First-principles data

Crystal & Space group & Theory & Remark & Result \\
\hline
antifluorite Li2S & Fm-3m, No. 225 & WC & - & unit cell volume 182.8 Å³; number of formula units Z 4 \\
zinc blende CdSe & F-43m, No. 216 & DFT-PBE & - & unit cell volume 235.5 Å³; number of formula units Z 4 \\
hexagonal MnRuP & P-62m, No. 189 & DFT-PBEsol & not the ground state & unit cell volume 115.5 Å³; number of atoms in the cell 9; volume per atom 12.83 Å³ \\
monoclinic Ca2ZrSnN4 & P2/m, No. 10 & DFT-PBEsol & - & unit cell volume (8 atoms) 104.3 Å³ \\
trigonal LaScAu2Ga2 & P-3m1, No. 164 & DFT-r2SCAN & - & unit cell volume (Z = 1) 126.2 Å³; volume per atom 21.04 Å³ \\
RbKMg2Sb2 & P4mm & vdW-DF2 & - & unit cell volume (6 atoms) 210.3 Å³ \\
orthorhombic PbSi4CGe4 & Imm2, No. 44 & MACE-MPA-0 (machine-learned potential) & - & unit cell volume (20 atoms) 419.4 Å³ \\
Tl2CdSnTe3Se & Cm & PET-MAD-S 1.6 (machine-learned potential) & - & unit cell volume (16 atoms) 497.8 Å³; volume per atom 31.11 Å³ \\